Simulation summary

DFT (r2SCAN) gives CaScZrIr2 (I-4m2) a shortest Ir–Ir bond length of 2.56 angstrom, a dNN(Sc–Ir) of 2.69 angstrom, a dNN(Zr–Ir) of 2.69 angstrom and a dNN(Ca–Ir) of 3.37 angstrom.
DFT (r2SCAN) gives SrYNi2As2 (P-3m1) a dNN(Ni–As) of 2.34 angstrom, a dNN(Y–Ni) of 3.00 angstrom and a dNN(Sr–As) of 3.23 angstrom.
DFT (r2SCAN) predicts that Sr2Pt2Al (C2/c) has a dNN(Pt–Al) of 2.54 angstrom and a dNN(Sr–Pt) of 3.17 angstrom.
DFT (r2SCAN) predicts that TmAgGe (P-62m) has a dNN(Ag–Ge) of 2.68 angstrom and a dNN(Tm–Ge) of 2.93 angstrom.
DFT (r2SCAN) gives CoRhGe (P4/nmm) a dNN(Rh–Ge) of 2.43 angstrom and a dNN(Co–Ge) of 2.47 angstrom.
DFT (r2SCAN) gives HfRhAu2 (Pmmn) a shortest Au–Au bond length of 2.72 angstrom and a dNN(Hf–Rh) of 2.74 angstrom.
DFT (r2SCAN) gives NiAuSn6 (R-3) a dNN(Ni–Sn) of 2.53 angstrom and a dNN(Au–Sn) of 2.82 angstrom.
DFT (r2SCAN) predicts that Gd(OH)2Cl (P2_1/m) has a dNN(O–H) of 0.97 angstrom, a dNN(Gd–O) of 2.36 angstrom and a dNN(H–Cl) of 2.48 angstrom.